Simulation summary

Compound  Symmetry  Functional  Result
Ta6V3O11  P-3m1, trigonal  r2SCAN+U  magnetic moment per formula unit 0.00 μB
CoAu2CuSn2  C2/m, monoclinic  SOGGA  magnetic moment 0.00 μB/formula unit
K2NaAlO3  Cmme, orthorhombic  r²SCAN  net magnetic moment 0.00 μB per formula unit
orthorhombic SnSe  Pnma, orthorhombic  r²SCAN  net magnetic moment 0.00 μB per formula unit